Task: estimate the vdW-DF3-opt2 result for Cu2Sn (P63/mmc).
Answer: calculated E_gap 0.0 eV

Task: estimate the r2SCAN result for Cu3Ag (C2/c).
Answer: shortest Cu–Cu distance 2.49 Å and shortest Cu–Ag distance 2.60 Å

Task: estimate the r²SCAN+rVV10 result for the orthorhombic Sr2PdO3(001)/tetragonal PbClF(001) interface.
Answer: work of separation 0.50 J/m^2, minimum distance across the interface d_min 2.99 Å and interfacial dipole shift -0.85 eV

Q: What does r2SCAN give for YCu4ZnGa2 (R-3m)?
A: The width of the photon-energy range with hyperbolic dispersion is 0.00 eV and the mean imaginary dielectric constant ε₂ due to interband transitions at wavelengths of 800 to 2500 nm is 44.

Task: estimate the PBEsol result for sylvite (potassium chloride).
Answer: compression modulus 18 GPa
In the lab, it shows a bulk modulus of 17 GPa (300 K, isothermal).

Task: estimate the r2SCAN result for SrScO(BO3) (Pnma).
Answer: electron band mass 2.70 m_e

Task: estimate the r²SCAN+U result for TiVO4 (C2/m) (evaluated at temperature T = 300 K).
Answer: lattice thermal conductivity (κ_l) along [100] 9.1 W/(m·K), LTC along the b-axis 11 W/(m·K) and lattice thermal conductivity along [001] 7.0 W/(m·K)

Q: What does r2SCAN give for Cs3CaHg2F9 (P-3m1)?
A: The electron density-of-states effective mass is 0.55 m_e, the effective DOS N_c (T = 300 K) is 1e+19 cm^-3, the energy of the next conduction band above the lowest one is 2.28 eV, the m_h* is 3.0 m_e, the DOS effective mass m*_DOS (holes) is 12 m_e and the valence band effective density of states N_v at 300 K is 1.1e+21 cm^-3.

Q: What does r2SCAN give for Zr3PN6 (Cmc21)?
A: The reflectance dip wavelength is 530 nm and the R at the reflectance dip is 20 %.

Task: estimate the r²SCAN with spin–orbit coupling result for p-type conduction in LaAgSnTe3 (P21/m) (remark: The undoped crystal's own electrons and holes change the coefficient by 10 μV/K or more up to 10¹⁸ per cm³ at 900 K, and the second set's often at heavier doping and lower temperature too. Those values hang on the gap, and on giving electrons and holes the same relaxation time. r2SCAN usually makes a gap too narrow. HSE06 gives these bands a gap of 1.11 eV).
Answer: thermoelectric power (TEP) at 900 K with doping of 1e+18 per cubic centimetre 506 μV K⁻¹, thermoelectric power (TEP) at 900 K with doping of 1e+19 per cubic centimetre 364 μV K⁻¹, thermoelectric power (TEP) at 900 K with doping of 1e+20 per cubic centimetre 187 μV K⁻¹ and thermoelectric power (TEP) at 900 K with doping of 1e+21 per cubic centimetre 77 μV K⁻¹

Task: estimate the LDA result for Nb2VW (Fm-3m).
Answer: density of states N(E) averaged over approximately E_F ± 0.2 eV 1.201 states/eV per atom and average electron speed at the Fermi level 5.217 10⁵ m/s

Q: What does r²SCAN with HSE06 band edges give for H at an interstitial site (H_i) in Hf2ON2 (I4/mmm)?
A: The (1+/1-) charge transition level above the VBM is 2.31 eV and the (1+/1-) charge transition level below the CBM is 0.72 eV.